First-principles data

compound & space group & theory & result \\
\hline
Ti4Zn3Hg & I4/mmm & r2SCAN meta-GGA & conventional cell volume 259.5 Å³; number of formula units Z 2 \\
triclinic Ge8 Ta1 V2 W1 & P$\bar{1}$ & DFT (PBEsol) & unit cell volume (12 atoms) 178.1 Å³ \\
orthorhombic Cd2 Cu1 Ga1 Se4 & Pmn2$_1$ & r2SCAN meta-GGA & unit-cell volume (Z = 2) 403.7 Å³ \\
Al2Sn4O7 & P-3m1 & r2SCAN meta-GGA & volume of the conventional unit cell 247.3 Å³; number of atoms in the cell 13 \\